SiN0.176 glass (mass density 2.255 g cm⁻³) was studied in r²SCAN+rVV10 (remark: a learned potential made the glass; this method failed its lab check; its conductivities tend to be low), where its κAF(600 K) equals 0.803 W/m-K.